DFT results

Ca3UN4 in I4/mmm
functional: r²SCAN+rVV10
unit cell volume: 233.3 Å³
number of formula units Z: 2

Rb2In2PbSn in P4mm
functional: GGA-PBEsol
unit cell volume: 213.3 Å³
number of atoms in the cell: 6

Al3BP3N in Pmm2
functional: HSE
unit cell volume (16 atoms): 247.6 Å³

CoNiGeSi in Pmm2
functional: SevenNet-0 (machine-learned potential)
unit cell volume: 49.02 Å³
number of formula units Z: 1
volume per atom: 12.26 Å³

Ba2Bi2O7 in Imma
functional: GGA-PBEsol
cell volume V (44 atoms): 716.7 Å³

rutile tin dioxide
functional: optB88-vdW
conventional cell volume: 76.15 Å³
number of atoms in the cell: 6
volume per atom: 12.69 Å³

CdLaSn in P6_3/mmc
functional: r²SCAN
cell volume: 168.3 Å³
number of formula units Z: 2

PbMn2O4 in P21/m
functional: r²SCAN+U+rVV10
unit-cell volume: 187.3 Å³
number of formula units Z: 2
volume per atom: 13.38 Å³

Sc5MnPd4 in P4/mmm
functional: GGA-PBEsol
cell volume V: 169.6 Å³
number of formula units Z: 1
volume per atom: 16.96 Å³

MgNbRh2 in Fm-3m
functional: r²SCAN
unit cell volume: 245.0 Å³
number of atoms in the cell: 16

MgZnSn2O6 in Imm2
functional: r²SCAN
conventional cell volume (20 atoms): 332.7 Å³

Al6P4AsSb in Cm
functional: GGA-PBE
volume of the unit cell: 544.6 Å³
number of formula units Z: 2

Y2SiGeO7 in Cm
functional: MACE-MPA-0+D3(BJ) (machine-learned potential)
volume of the unit cell (Z = 2): 302.1 Å³
volume per atom: 13.73 Å³

Ti2CN in R-3m
functional: r²SCAN
volume of the conventional unit cell (hexagonal axes): 117.5 Å³
number of formula units Z: 3

TaNbO4 in Cmmm
functional: r²SCAN
conventional cell volume: 141.5 Å³
number of formula units Z: 2
volume per atom: 11.79 Å³

Li2LaGaSe4 in I-42m
functional: HSE
unit cell volume (16 atoms): 365.8 Å³

LiGaO2 in I-42d
functional: HSE
unit cell volume (16 atoms): 172.3 Å³
volume per atom: 10.77 Å³

Pd2Ga2Al in P-3m1
functional: GGA-PBEsol
cell volume: 79.30 Å³
number of atoms in the cell: 5

GaAl2PSb2 in P3m1
functional: MS-B86bl
unit cell volume: 161.5 Å³
number of atoms in the cell: 6

Hf2NbN2 in R3m
functional: r²SCAN
unit cell volume (hexagonal axes, Z = 3): 200.3 Å³

BaBiN3 in Pm-3m
functional: GGA-PBEsol
cell volume V: 82.73 Å³
number of atoms in the cell: 5

La5LuF18 in P1
functional: r²SCAN
conventional cell volume (Z = 1): 318.7 Å³

CoCu2Al4 in C2/m
functional: r²SCAN+rVV10
volume of the unit cell (14 atoms): 183.7 Å³

ZrTi2Pt3GeSi2 in Cm
functional: HSE
volume of the unit cell (Z = 2): 316.9 Å³
volume per atom: 17.60 Å³

HfSi2O6 in C222
functional: SevenNet-l3i5 (machine-learned potential)
unit-cell volume: 309.9 Å³
number of formula units Z: 2

SnF3 in P-1
functional: r²SCAN+rVV10
cell volume (16 atoms): 233.1 Å³
volume per atom: 14.57 Å³

SrLaFeWO6 in P21/m
functional: r²SCAN+U
cell volume V: 260.2 Å³
number of atoms in the cell: 20

BaLaPd2P2 in P-3m1
functional: SG4
conventional cell volume: 131.0 Å³
number of atoms in the cell: 6
volume per atom: 21.84 Å³

Mg2AgAuO4 in Cmmm
functional: GGA-PBEsol
cell volume V (16 atoms): 188.2 Å³

Sr2PI in P-3m1
functional: r²SCAN
conventional cell volume: 141.8 Å³
number of formula units Z: 1

RbLiSO in P3m1
functional: SevenNet-0 (machine-learned potential)
volume of the conventional unit cell: 196.5 Å³
number of atoms in the cell: 8

Pb8Se5S in C2/m
functional: SevenNet-l3i5 (machine-learned potential)
volume of the unit cell: 868.2 Å³
number of formula units Z: 2